Calculated properties

AgRhS₂ [P3̄m1] by HSE06 => calculated smallest direct gap 1.312 eV
AlIn2As3 [P6322] by PET-OMAD-S (machine-learned potential) => shear modulus (Hill average) 15.34 GPa, Young's modulus (Hill average) 42.90 GPa, highest zone-centre vibration of the computed cell 211.9 cm⁻¹, energy of mixing from AlAs and InAs in the P63/mmc structure 52.96 meV/atom, Poisson's ratio (Hill average) 0.398, longitudinal speed of sound in a polycrystal 3.825 km/s
WRu₂ [C2/m] by r2SCAN => absorption of a small sphere in water (400 to 700 nm) 7.5 μm²/μm³, absorption of a small sphere in water (700 to 1350 nm) 2.8 μm²/μm³
SrNiIrO₆ [P312] by r2SCAN+U => mean Bader charge (Sr) 1.71 e, mean Bader charge (Ni) 1.57 e, mean Bader charge (Ir) 2.28 e, mean Bader charge (O) -0.93 e
ZrOHI [R3̄m], at 4 GPa by MN15-L => calculated smallest direct gap 2.648 eV
Mo2FeCo3 [P63/mmc] by r2SCAN => permittivity at 633 nm (ε1) 1.3, permittivity at 633 nm (ε2) 32
Cu₂In₂Te₃S [C2], point defect In_Cu, in the growth that favours it most by r2SCAN+rVV10 with HSE06 band edges (remark: further charges may be stable) => formation energy with Fermi level at valence band top (charge +2) -0.06 eV, formation energy with Fermi level at valence band top (charge 0) 1.56 eV
RbK2PdF5 [P4/mbm] by r2SCAN => electrons per atom (filled shells, F 2p) 5.7, band centre from the valence band top (filled shells, F 2p) -2.79 eV
CaIrRuGe₂ [I4̄m2] by optB88-vdW => formation energy -0.59 eV per atom
C₂₆H₁₂N₄S₂ [P1̄] by r2SCAN+rVV10 => hole mass (at 23° from [01−1]) 1.6 m_e, hole mass (at 14° from [011]) 4.6 m_e
ScIrRhGa [F4̄3m] by WC => lowest optical phonon at the zone centre (negative if imaginary) 162.0 cm⁻¹
Zr₆O₁₁ [Pmm2] by r2SCAN (remark: signs depend on the cell's orientation) => ions' part of the Pockels coefficient (r51) 9.24 pm/V, ions' part of the Pockels coefficient (r42) 7.39 pm/V, ions' part of the Pockels coefficient (r23) -0.17 pm/V, ions' part of the Pockels coefficient (r13) -0.53 pm/V, ions' part of the Pockels coefficient (r33) -1.27 pm/V
Cs₃AuCl₂ [Immm] by r2SCAN+rVV10 => hole mass (along b) 0.54 m_e, hole mass (along a) 2.4 m_e
HfNb₁₄O₃₃ [P4̄m2] by r2SCAN => formation energy -2.83 eV per atom
CdCoOS [P4/nmm], (101) surface, 10.2 Å film by HISS => largest spin moment on one atom 2.611 μB
NbFeRh₂ [P4/mmm] by r2SCAN => interband ε2 (3 eV) 30, interband ε2 (5 eV) 9.3
La₂P₄O₁₃ (lanthanum tetraphosphate) [C2/c] by r2SCAN shifted to the HSE06 gap => refractive index at 589 nm (perpendicular to the bc plane) 1.61, refractive index at 589 nm (along b) 1.62, refractive index at 589 nm (along c) 1.64
FeNi3Rh2 [C2/m] by r2SCAN => states at the Fermi level 0.81 per eV per atom
Sc₂NiP [Amm2] by r2SCAN => resistivity times mean free path along worst axis 36.2 ×10⁻¹⁶ Ω m²
NaTlFe₂Cl₈ [C2/m] by r2SCAN+U+rVV10 => distance to the next valence band of its spin 0.00 eV
CsVBr₃ [P6₃/mmc], at 300 K by r2SCAN+U+rVV10 => frequency below which heat is carried (50%) 49 cm-1, frequency below which heat is carried (90%) 212 cm-1
Cs₂TiF₄Cl₂ [C2/m], -1.6% biaxial strain in the (001) plane by DSH => calculated smallest direct gap 8.056 eV
ScSnTe [P4/nmm], -0.5% biaxial strain in the (001) plane by r2SCAN (remark: without LO-TO splitting) => highest zone-center phonon frequency 187 cm⁻¹
Ba₃CaSbTe₂Cl [Immm] by PET-MAD-S 1.6 (machine-learned potential) => shear modulus (Hill average) 18.16 GPa, Young's modulus (Hill average) 45.42 GPa, highest zone-centre vibration of the computed cell 163.2 cm⁻¹, Poisson's ratio (Hill average) 0.251, longitudinal speed of sound in a polycrystal 3.474 km/s, transverse speed of sound in a polycrystal 2.004 km/s